First-principles data

Within DFT-r2SCAN, Y3NCl6 (P-1) is found to have an EFG tensor eigenvalue V_zz for N of 0.65 ×10²¹ V/m², a η_Q(N) of 0.93, a N quadrupolar coupling constant C_Q (absolute value) of 0.321 MHz and a highest zero-field quadrupole resonance frequency of the N nuclei of 0.315 MHz.

Na2LiUBr6 (P2_1/c) was studied in r²SCAN+U, where its EFG tensor eigenvalue V_zz for Na equals -0.43 ×10²¹ V/m², its η_Q(Na) equals 0.95, its Na quadrupolar coupling constant C_Q (absolute value) equals 1.08 MHz, its highest zero-field quadrupole resonance frequency of the Na nuclei equals 0.616 MHz, its EFG tensor eigenvalue V_zz for Li equals 0.054 ×10²¹ V/m² and its η_Q(Li) equals 0.45.

Within r²SCAN+rVV10, C8H9NO2S (P-1) is found to have an EFG tensor eigenvalue V_zz for N of 3.18 ×10²¹ V/m², a η_Q(N) of 0.13, a N quadrupolar coupling constant C_Q (absolute value) of 1.57 MHz, a highest zero-field quadrupole resonance frequency of the N nuclei of 1.23 MHz, an EFG tensor eigenvalue V_zz for S of -23.1 ×10²¹ V/m² and a η_Q(S) of 0.79.

V2Si2O7 (Fd-3m) was studied in r²SCAN+U, where its EFG tensor eigenvalue V_zz for V equals -11.8 ×10²¹ V/m², its η_Q(V) equals 0.00, its V quadrupolar coupling constant C_Q (absolute value) equals 14.8 MHz, its highest zero-field quadrupole resonance frequency of the V nuclei equals 3.17 MHz, its EFG tensor eigenvalue V_zz for Si equals 0.72 ×10²¹ V/m² and its η_Q(Si) equals 0.00.

CoPtCrO6 (C2/c) was studied in r²SCAN+U, where its EFG tensor eigenvalue V_zz for Co equals 15.2 ×10²¹ V/m², its η_Q(Co) equals 0.13, its Co quadrupolar coupling constant C_Q (absolute value) equals 155 MHz, its highest zero-field quadrupole resonance frequency of the Co nuclei equals 33.1 MHz, its EFG tensor eigenvalue V_zz for Cr equals 3.87 ×10²¹ V/m² and its η_Q(Cr) equals 0.04.

Cs3Bi2I3Cl6 (P-3m1) was studied in r²SCAN+rVV10, where its EFG tensor eigenvalue V_zz for Bi equals -6.63 ×10²¹ V/m², its η_Q(Bi) equals 0.00, its Bi quadrupolar coupling constant C_Q (absolute value) equals 67.6 MHz, its highest zero-field quadrupole resonance frequency of the Bi nuclei equals 11.3 MHz, its EFG tensor eigenvalue V_zz for I equals 36.2 ×10²¹ V/m² and its η_Q(I) equals 0.11.

Within DFT-r2SCAN, lanthanum(III) molybdate (P-42_1m) is found to have an EFG tensor eigenvalue V_zz for La of -8.04 ×10²¹ V/m², a η_Q(La) of 0.01, a La quadrupolar coupling constant C_Q (absolute value) of 40.1 MHz and a highest zero-field quadrupole resonance frequency of the La nuclei of 8.58 MHz.

K6MoBr12 (R-3) was studied in r²SCAN+rVV10, where its EFG tensor eigenvalue V_zz for K equals -1.87 ×10²¹ V/m², its η_Q(K) equals 0.91, its K quadrupolar coupling constant C_Q (absolute value) equals 2.72 MHz, its highest zero-field quadrupole resonance frequency of the K nuclei equals 1.54 MHz, its EFG tensor eigenvalue V_zz for Mo equals 1.36 ×10²¹ V/m² and its η_Q(Mo) equals 0.00.

Within DFT-r2SCAN, Ra3Co2H12 (P-3m1) is found to have an EFG tensor eigenvalue V_zz for Co of -0.45 ×10²¹ V/m², a η_Q(Co) of 0.00, a Co quadrupolar coupling constant C_Q (absolute value) of 4.56 MHz and a highest zero-field quadrupole resonance frequency of the Co nuclei of 0.977 MHz.

RhPd2Sn4 (C2/m) was studied in DFT-r2SCAN, where its EFG tensor eigenvalue V_zz for Rh equals 5.01 ×10²¹ V/m², its η_Q(Rh) equals 0.35, its EFG tensor eigenvalue V_zz for Pd equals 4.45 ×10²¹ V/m², its η_Q(Pd) equals 0.87, its Pd quadrupolar coupling constant C_Q (absolute value) equals 71.0 MHz and its highest zero-field quadrupole resonance frequency of the Pd nuclei equals 19.2 MHz.

Within DFT-r2SCAN, Y2Ti2O5Se2 (I4/mmm) is found to have an EFG tensor eigenvalue V_zz for Se of 3.52 ×10²¹ V/m² and a η_Q(Se) of 0.00.

La2NI2F (Ibam) was studied in r²SCAN+rVV10, where its EFG tensor eigenvalue V_zz for F equals -0.87 ×10²¹ V/m² and its η_Q(F) equals 0.35.

Within DFT-r2SCAN, YReB4 (Pbam) is found to have an EFG tensor eigenvalue V_zz for Y of -3.39 ×10²¹ V/m², a η_Q(Y) of 0.92, an EFG tensor eigenvalue V_zz for Re of 9.45 ×10²¹ V/m², a η_Q(Re) of 0.47, a Re quadrupolar coupling constant C_Q (absolute value) of 443 MHz and a highest zero-field quadrupole resonance frequency of the Re nuclei of 128 MHz.

Within DFT-r2SCAN, KBaRhO3 (C2/m) is found to have an EFG tensor eigenvalue V_zz for K of 1.05 ×10²¹ V/m², a η_Q(K) of 0.97, a K quadrupolar coupling constant C_Q (absolute value) of 1.54 MHz, a highest zero-field quadrupole resonance frequency of the K nuclei of 0.880 MHz, an EFG tensor eigenvalue V_zz for Ba of 4.93 ×10²¹ V/m² and a η_Q(Ba) of 0.81.

Within DFT-r2SCAN, Sr2MgGa4Sn3 (P-4m2) is found to have an EFG tensor eigenvalue V_zz for Sr of -0.55 ×10²¹ V/m², a η_Q(Sr) of 0.71, a Sr quadrupolar coupling constant C_Q (absolute value) of 4.06 MHz, a highest zero-field quadrupole resonance frequency of the Sr nuclei of 0.648 MHz, an EFG tensor eigenvalue V_zz for Mg of -0.80 ×10²¹ V/m² and a η_Q(Mg) of 0.00.

Sc4Mg3Rh (P4/mmm) was studied in DFT-r2SCAN, where its EFG tensor eigenvalue V_zz for Rh equals -2.43 ×10²¹ V/m² and its η_Q(Rh) equals 0.00.